First-principles data

| Crystal | Symmetry | System | Functional | Remark | Calculated band gap [eV] | expt. |
|---|---|---|---|---|---|---|
| TaNiIrAl | I-4m2 | - | DFT (r2SCAN) | - | 0.00 | - |
| WMoO6 | R3m | +2% uniaxial strain along [0001], other dimensions held | MS2 | - | 2.47 | - |
| Ba2NiCuP2 | P-6m2 | - | DFT (r2SCAN) | - | 0.00 | - |
| GeSiO4 | P3121 | - | hybrid DFT (HSE06) | - | 6.51 | - |
| MnRhPtIn | F-43m | - | hybrid DFT (HSE06) | - | 0.00 | - |
| Sc2Nb2SnC3 | P63/mmc | - | DFT (PBEsol) | - | 0.00 | - |
| CaSO4 | I41/a | - | DFT (PBEsol) | - | 6.09 | - |
| MgZnO2 | P3m1 | - | hybrid DFT (HSE06) | - | 3.54 | Mg0.5Zn0.5O (alloy): band gap = 4.5 eV (film, metastable solid solution) |
| Ga0.933Mo0.067As | F-43m | random-alloy phase | hybrid DFT (HSE06) | - | 0.39 | - |
| Ag4TiTe4 | I-42m | -3% biaxial strain in the (110) plane | hybrid DFT (HSE06) | - | 1.53 | - |
| Ba2SrMg | P4/mmm | (110) facet, 9.2 Å film | MS0 | - | 0.00 | - |
| TiWS2Te2 | P-6m2 | - | r2SCAN+rVV10+SOC | - | 0.00 | - |
| BTe3O3F15 | P63/m | - | r2SCAN+D3(BJ) | - | 5.02 | - |
| C10H13Cl3S2Se | P-1 | - | r2SCAN+rVV10 | - | 2.60 | - |
| Cu6MnNbSe8 | F-43m | - | hybrid DFT (HSE06) | - | 0.58 | - |
| AlB2As3 | I-4m2 | at 2.5 GPa | hybrid DFT (HSE06) | - | 1.32 | - |
| RhPt3In | Cmcm | - | rev-vdW-DF2 | - | 0.00 | - |
| Mg3HgO4 | P-43m | - | DFT (PBEsol) | - | 1.09 | - |
| Bi4Te5S | C2/m | - | hybrid DFT (HSE06) | - | 0.71 | - |
| SrLa3Ag4 | P4/mmm | - | DFT (r2SCAN) | - | 0.00 | - |
| MnRhPd14 | Amm2 | - | DFT (r2SCAN) | - | 0.00 | - |
| RbNdSnBr6 | P312 | - | hybrid DFT (HSE06) | 4f levels left out | 4.12 | - |
| CsIn2PuBr6 | P1 | - | hybrid DFT (HSE06) | - | 2.73 | - |
| LaAg2GeSi | I4mm | -1.2% biaxial strain in the (001) plane | HISS | - | 0.00 | - |